compound	space group	method	remark	result
Zn3HgSe4	Pm, monoclinic	Stillinger-Weber (force field)	-	conventional cell volume (8 atoms) 192.0 Å³
Cd4OSe2S	Pc, monoclinic	BEEF-vdW	-	unit-cell volume 411.9 Å³; number of formula units Z 2
BaZn2	Imma, orthorhombic	DFT (PBEsol)	-	unit cell volume (Z = 4) 292.7 Å³; volume per atom 24.40 Å³
HfNbMoS6	R3, rhombohedral	DFT-LDA	not the ground state; doubtful	unit cell volume (hexagonal axes) 483.1 Å³; number of atoms in the cell 27; volume per atom 17.89 Å³
InAl3P4	P6_3mc, hexagonal	DFT (r2SCAN)	-	volume of the unit cell 347.5 Å³; number of formula units Z 2
BaWO4-II	-	DFT (r2SCAN)	-	unit cell volume 712.8 Å³; number of formula units Z 8
PdAuAgIn2	P3m1, trigonal	DFT (r2SCAN)	-	unit cell volume (5 atoms) 101.1 Å³
PdAu2Sn4	R-3m, rhombohedral	BEEF-vdW	-	conventional cell volume (hexagonal axes, Z = 3) 519.4 Å³
Sc2SSeTe	P21/m	r2SCAN+D3(BJ)	-	volume of the conventional unit cell (Z = 2) 254.3 Å³
Nb3AsP2	Fdd2	PET-OMat-S (machine-learned potential)	-	unit cell volume (Z = 8) 803.4 Å³
SrCaSe3S	Aem2, orthorhombic	DFT (r2SCAN)	-	conventional cell volume (24 atoms) 607.5 Å³
InGa2AlP4	R3m, rhombohedral	DFT (PBEsol)	-	volume of the conventional unit cell (hexagonal axes) 515.1 Å³; number of formula units Z 3
BaAl2HfO6	Imm2	MACE-MPA-0 (machine-learned potential)	-	cell volume V 226.2 Å³; number of atoms in the cell 20; volume per atom 11.31 Å³
SnSb	P4/mmm, tetragonal	WC	-	unit cell volume (Z = 1) 57.69 Å³; volume per atom 28.84 Å³
CsVN2	Fd-3m, cubic	PET-MAD-S 1.6 (machine-learned potential)	-	volume of the unit cell 575.6 Å³; number of formula units Z 8
InGaAl2N4	Amm2	PET-OMAD-S (machine-learned potential)	-	volume of the unit cell 190.3 Å³; number of atoms in the cell 16; volume per atom 11.89 Å³
cubic GaV4S8	-	HSEsol	-	cell volume V (52 atoms) 914.7 Å³
Fe6TeSe5	R32, rhombohedral	MACE-MPA-0 (machine-learned potential)	doubtful: it relaxed to a cell whose proportions differ from the given one's by over 8%	unit cell volume (hexagonal axes, 36 atoms) 582.7 Å³
TaMoO4	P2/c, monoclinic	r2SCANh	-	unit cell volume (12 atoms) 139.8 Å³
Zr7W6O30	P3, trigonal	DFT (PBEsol)	-	volume of the unit cell (43 atoms) 596.1 Å³
Co2Ni3Pd	R-3m, rhombohedral	DFT (r2SCAN)	-	unit cell volume (hexagonal axes, Z = 6) 412.2 Å³
CdMnV2O6	Pc, monoclinic	PBE+U	-	conventional cell volume (Z = 2) 217.2 Å³
SrS3	P-42_1m, tetragonal	DFT (PBEsol)	-	unit-cell volume (Z = 2) 170.2 Å³
Cs2AgGaCl6	Fm-3m, cubic	rVV10	-	unit cell volume (Z = 4) 1093 Å³